Simulation summary

Q: What does r²SCAN with HSE06 band edges give for the calcium self-interstitial in spurrite Ca5Si2O8(CO3) (optimal growth conditions for forming the defect) (remark: further charges may be stable)?
A: The formation energy E_f of the defect with charge +2 for a Fermi level at the top of the valence band is -4.73 eV and the formation energy E_f of the defect with charge 0 for a Fermi level at the top of the valence band is 3.33 eV.

Task: estimate the r²SCAN with HSE06 band edges result for a silicon dopant on a gallium site in Ag2 Ga1 S4 Y1 (P1) (1a site at x = 0.97, y = 0.58, z = 0.57, growth conditions giving the lowest defect formation energy).
Answer: formation energy E_f of the defect with charge +1 for a Fermi level at the top of the valence band -0.50 eV, formation energy E_f of the defect with charge 0 for a Fermi level at the top of the valence band 0.88 eV and formation energy E_f of the defect with charge -1 for a Fermi level at the top of the valence band 2.05 eV

Task: estimate the r²SCAN with HSE06 band edges result for Zn on Se's site in Zn3BeSe4 (I-42m) (in the growth that favours it most).
Answer: formation energy E_f of the defect with charge +2 for a Fermi level at the top of the valence band 0.05 eV, formation energy E_f of the defect with charge +1 for a Fermi level at the top of the valence band 1.38 eV, formation energy E_f of the defect with charge 0 for a Fermi level at the top of the valence band 2.95 eV, formation energy E_f of the defect with charge -1 for a Fermi level at the top of the valence band 5.13 eV and formation energy E_f of the defect with charge -2 for a Fermi level at the top of the valence band 8.04 eV

Task: estimate the r²SCAN with HSE06 band edges result for a vacant tellurium site in ordered Ba0.5Sr0.5AgTeF (P4mm) (1a site at x = 0, y = 0, z = 0.81, growth conditions giving the lowest defect formation energy) (remark: further charges may be stable).
Answer: formation energy E_f of the defect with charge -4 for a Fermi level at the top of the valence band 11.58 eV

Q: What does r²SCAN with HSE06 band edges give for a fluorine dopant on a sulfur site in ordered AgBSe0.5S1.5 (C2) (4c position, (x, y, z) = (0.26, 0.22, 0.35), growth chemical potentials minimizing the defect's E_form)?
A: The formation energy E_f of the defect with charge +1 for a Fermi level at the top of the valence band is -0.17 eV, the formation energy E_f of the defect with charge 0 for a Fermi level at the top of the valence band is 1.32 eV and the formation energy E_f of the defect with charge -1 for a Fermi level at the top of the valence band is 3.67 eV.

Task: estimate the r²SCAN with HSE06 band edges result for a vacant oxygen site in Bi7 O18 Ta3 (C2/m) (8j site at (0.19, 0.2, 0.92), most favorable growth conditions for the defect) (remark: further charges may be stable; The perfect crystal gains by a distortion that a defect or a carrier set off in another calculation, so it is probably unstable at 0 K, and these numbers are for the undistorted form).
Answer: formation energy E_f of the defect with charge +2 for a Fermi level at the top of the valence band -3.08 eV, formation energy E_f of the defect with charge +1 for a Fermi level at the top of the valence band -0.27 eV and formation energy E_f of the defect with charge 0 for a Fermi level at the top of the valence band 2.00 eV

Q: What does r²SCAN with HSE06 band edges give for F on Se's site in YSeF (P21/m) (site 2e at 0.16 0.25 0.99, in the growth that favours it most) (remark: further charges may be stable)?
A: The formation energy E_f of the defect with charge +1 for a Fermi level at the top of the valence band is -1.04 eV and the formation energy E_f of the defect with charge 0 for a Fermi level at the top of the valence band is 1.94 eV.

Q: What does r²SCAN with HSE06 band edges give for a samarium dopant on a cadmium site in Al4 As4 Cd1 Se1 (R3m) (optimal growth conditions for forming the defect) (remark: further charges may be stable)?
A: The formation energy E_f of the defect with charge +1 for a Fermi level at the top of the valence band is 0.55 eV, the formation energy E_f of the defect with charge 0 for a Fermi level at the top of the valence band is 2.65 eV and the formation energy E_f of the defect with charge -1 for a Fermi level at the top of the valence band is 4.65 eV.

Q: What does r²SCAN+rVV10 with HSE06 band edges give for a vacant aluminum site in ordered AlSb0.25As0.75 (P-43m) (optimal growth conditions for forming the defect) (remark: further charges may be stable)?
A: The formation energy E_f of the defect with charge +3 for a Fermi level at the top of the valence band is 2.10 eV, the formation energy E_f of the defect with charge +2 for a Fermi level at the top of the valence band is 2.54 eV, the formation energy E_f of the defect with charge +1 for a Fermi level at the top of the valence band is 2.92 eV, the formation energy E_f of the defect with charge 0 for a Fermi level at the top of the valence band is 3.40 eV, the formation energy E_f of the defect with charge -1 for a Fermi level at the top of the valence band is 3.88 eV and the formation energy E_f of the defect with charge -2 for a Fermi level at the top of the valence band is 4.86 eV.

Q: What does r²SCAN+rVV10 with HSE06 band edges give for an aluminum dopant on a zirconium site in perovskite BaZrS3 (optimal growth conditions for forming the defect)?
A: The formation energy E_f of the defect with charge +3 for a Fermi level at the top of the valence band is -1.01 eV, the formation energy E_f of the defect with charge +1 for a Fermi level at the top of the valence band is 0.62 eV and the formation energy E_f of the defect with charge -1 for a Fermi level at the top of the valence band is 2.03 eV.

Task: estimate the r²SCAN with HSE06 band edges result for a hydrogen interstitial in thortveitite-type Sc2Ge2O7 (optimal growth conditions for forming the defect) (remark: The perfect crystal gains by a distortion that a defect or a carrier set off in another calculation, so it is probably unstable at 0 K, and these numbers are for the undistorted form).
Answer: formation energy E_f of the defect with charge +1 for a Fermi level at the top of the valence band -2.80 eV and formation energy E_f of the defect with charge -1 for a Fermi level at the top of the valence band 5.72 eV

Task: estimate the r²SCAN with HSE06 band edges result for interstitial H in half-Heusler YPdSb (F-43m) (in the growth that favours it most).
Answer: formation energy E_f of the defect with charge +1 for a Fermi level at the top of the valence band 1.77 eV, formation energy E_f of the defect with charge 0 for a Fermi level at the top of the valence band 1.75 eV and formation energy E_f of the defect with charge -1 for a Fermi level at the top of the valence band 1.76 eV